Calculated properties

formula; space group; theory; result
Ir2In2B; C2/m; N12; "volume of the conventional unit cell 155.7 Å³; number of atoms in the cell 10; volume per atom 15.57 Å³"
Ta3V2CN4; P3m1; HSE06; volume of the conventional unit cell (10 atoms) 99.32 Å³
Mg2Ni3O8; C2/m; r2SCAN; "volume of the conventional unit cell 250.5 Å³; number of formula units Z 2"
SnSrTi2O6; Amm2; SevenNet-l3i5 (machine-learned potential); "volume of the conventional unit cell 255.5 Å³; number of atoms in the cell 20"
Ti6TaSiC4; P-6m2; PET-MAD-S 1.6 (machine-learned potential); "volume of the conventional unit cell (12 atoms) 150.7 Å³; volume per atom 12.56 Å³"
2H-GaP; -; LDA; volume of the conventional unit cell (Z = 2) 78.83 Å³
PtSSe; P3m1; rVV10; "volume of the conventional unit cell 244.3 Å³; number of formula units Z 4; volume per atom 20.36 Å³"
BiSF; Pnma; SCAN+rVV10; volume of the conventional unit cell (Z = 4) 223.5 Å³
SrCu2O2; I4_1/amd; PET-OMat-S (machine-learned potential); "volume of the conventional unit cell 300.0 Å³; number of atoms in the cell 20"
RbPaTe2Cl; P2_1/m; r2SCAN+rVV10; "volume of the conventional unit cell (Z = 2) 387.4 Å³; volume per atom 38.74 Å³"
GaAl3SbPAs2; Amm2; LC-ωPBE; "volume of the conventional unit cell 365.8 Å³; number of atoms in the cell 16; volume per atom 22.86 Å³"
Pd2GaSb; Pmn21; PBEsol; volume of the conventional unit cell (Z = 2) 139.4 Å³
LiHF2; R-3m; PBE; "volume of the conventional unit cell (hexagonal axes) 106.4 Å³; number of atoms in the cell 12"
CuGeAsTe; R3m; r2SCAN; "volume of the conventional unit cell (hexagonal axes, 12 atoms) 294.5 Å³; volume per atom 24.55 Å³"
K3Ag3Bi2; R-3m; SevenNet-0 (machine-learned potential); volume of the conventional unit cell (hexagonal axes, 24 atoms) 805.2 Å³
In2Al5P5N2; R3m; MACE-MPA-0 (machine-learned potential); "volume of the conventional unit cell (hexagonal axes) 809.0 Å³; number of atoms in the cell 42; volume per atom 19.26 Å³"
Na3AgC4; C2/m; r2SCAN; "volume of the conventional unit cell 290.4 Å³; number of atoms in the cell 16; volume per atom 18.15 Å³"
BaCaS2; Pmmn; r2SCAN; "volume of the conventional unit cell 225.0 Å³; number of formula units Z 2"
AgAl5Se8; Cm; HSEsol; "volume of the conventional unit cell 729.1 Å³; number of atoms in the cell 28; volume per atom 26.04 Å³"
CdI2-type TiTe2; -; rVV10; volume of the conventional unit cell (3 atoms) 83.84 Å³
Au2CuSn3; P-3m1; PBEsol; volume of the conventional unit cell (12 atoms) 252.5 Å³
TbZn2; Imma; r2SCAN; "volume of the conventional unit cell 237.0 Å³; number of atoms in the cell 12; volume per atom 19.75 Å³"
NbPF; Cmmm; PBEsol; volume of the conventional unit cell (Z = 4) 191.2 Å³
LiAl2PN4; I-42m; r2SCAN; "volume of the conventional unit cell 157.1 Å³; number of atoms in the cell 16"
CdPbP2; I-42d; PBEsol; "volume of the conventional unit cell 424.7 Å³; number of formula units Z 4; volume per atom 26.54 Å³"
InAl3S6; R3m; HSE06+D3; "volume of the conventional unit cell (hexagonal axes) 596.4 Å³; number of formula units Z 3; volume per atom 19.88 Å³"
CsRbCa2Bi2; P4mm; BLYP; "volume of the conventional unit cell 285.1 Å³; number of formula units Z 1"
SrPdAs; Cmcm; PET-OMAD-S (machine-learned potential); "volume of the conventional unit cell 277.6 Å³; number of atoms in the cell 12"
Ti2Ag2Cu2InAl; P-4m2; rVV10; volume of the conventional unit cell (8 atoms) 131.0 Å³
Ba4MgIn; P4/mmm; SCAN+rVV10; "volume of the conventional unit cell 285.2 Å³; number of formula units Z 1; volume per atom 47.54 Å³"
MgH2; Fm-3m; PBE; volume of the conventional unit cell (Z = 4) 107.9 Å³
Pd7Tl; I4/mmm; GFN1-xTB (tight binding); "volume of the conventional unit cell 265.6 Å³; number of atoms in the cell 16"